Simulation summary

Q: What does DFT (r2SCAN) give for Mn3GeC (I4/mcm)?
A: The mean Mn Bader volume is 10.4 Å³, the mean Ge Bader volume is 17.1 Å³ and the mean C Bader volume is 9.9 Å³.